formula & symmetry & theory & polarization-averaged intraband plasma energy [eV] & free-carrier plasma energy in the ab plane [eV] & Drude plasma energy ħω_p along the c axis [eV] & direction-averaged ρλ [10⁻¹⁶ Ω m²] & product of resistivity and electron mean free path in the ab plane [10⁻¹⁶ Ω m²] & ρ0 × λ (∥ c) [10⁻¹⁶ Ω m²] \\
\hline
NbMo2 & P4/mmm & r2SCAN meta-GGA & 7.547 & 7.737 & 7.152 & 7.574 & 7.278 & 8.245 \\